Computed values

r2SCAN predicts that Be on B's site next to a vacancy of N in BN (space group F-43m) has a lowest energy found relative to the nearest pair (charge +2, 2.99 Å apart) of 0.56 eV.
r²SCAN with spin–orbit coupling predicts that electrons in the conduction band of zircon-type dysprosium arsenate has a Seebeck coefficient at 300 K (doping 1e+18 per cm³) of -393 μV/K, a Seebeck coefficient at 300 K (doping 1e+19 per cm³) of -204 μV/K and a Seebeck coefficient at 300 K (doping 1e+20 per cm³) of -64 μV/K.
MACE-MPA-0 (machine-learned potential) predicts that Cs2ScAlTe4 (space group C2) (+2% biaxial strain in the (001) plane) has an energy relative to the unstrained cell of 1.760 meV/atom and a mean in-plane stress, positive in tension of 0.287 GPa.
r²SCAN+rVV10 with HSE06 band edges predicts that an antimony substitutional on tungsten in 2H-tungsten diselenide has a transition level above valence band (0/-1) of 0.52 eV, a transition level below conduction band (0/-1) of 0.98 eV, a transition level above valence band (-1/-2) of 1.38 eV and a transition level below conduction band (-1/-2) of 0.12 eV.